First-principles data

GdZrF7 (space group P21), F 1s core level, reference: LiF, in space group 225 by r2SCAN → shift in binding energy -0.14 eV, core-level shift excluding final-state screening 0.68 eV, BE shift due to core-hole screening -0.82 eV